Calculated properties

formula  symmetry  theory  result
Ag2 Cd1 Se4 Sn1  Pc  r2SCAN+rVV10  cell volume V (16 atoms) 441.1 Å³
CsCl-type CoSi  Pm-3m  GGA-PBEsol  cell volume V (Z = 1) 20.77 Å³
Ba4 S3 Si2 Te5  P1  GGA-PBEsol  cell volume V 475.3 Å³; number of atoms in the cell 14; volume per atom 33.95 Å³
Ta2Mo2GeSi  P4mm  LAK  cell volume V 98.46 Å³; number of atoms in the cell 6
Co1 Cs1 F5 Na2  P4/mbm  PBE+U  cell volume V (18 atoms) 296.3 Å³
Ga1 Hg2 Y3  P4/mmm  rev-vdW-DF2  cell volume V 147.1 Å³; number of formula units Z 1; volume per atom 24.52 Å³
BaSr2Hf3O9  P-3m1  GGA-PBEsol  cell volume V (15 atoms) 208.7 Å³
Mg3 N6 U1 Y2  C2/m  r²SCAN  cell volume V (Z = 2) 307.2 Å³
O8 Si1 Sn1 Ti1 Zr1  I4̄m2  rigid-ion Morse (force field)  cell volume V (24 atoms) 288.1 Å³
Ca3 P3 S2 Te1 Y3  Cm  GGA-PBEsol  cell volume V (24 atoms) 571.0 Å³
Se1 Te3 Zr2  P3m1  PBE+D3(BJ)  cell volume V (6 atoms) 168.7 Å³
Cr1 Ga1 Zn2  P4/mmm  r²SCAN  cell volume V (4 atoms) 57.24 Å³